## scandium bismuth selenide Sc4Bi3Se (Cmmm)
r²SCAN, from the optical spectrum results
plasma energy of the free electrons: 3.25 eV

## magnesium scandium sulfide MgSc2S3 (P-3m1)
r²SCAN, from the optical spectrum results
plasma energy of the free electrons: 3.19 eV

## platinum gallium germanide PtGaGe (F-43m)
r²SCAN, from the optical spectrum results
plasma energy of the free electrons: 6.96 eV

## Nd3Th4N7 (R3)
r²SCAN, from the optical spectrum results
plasma energy of the free electrons: 4.80 eV